DFT results

## rock salt BaTe [Fm-3m, no. 225]
PBE0 results
magnetic moment: 0.00 μB/formula unit

## Heusler Co2MnGa
r2SCAN results
magnetic moment: 4.37 μB/formula unit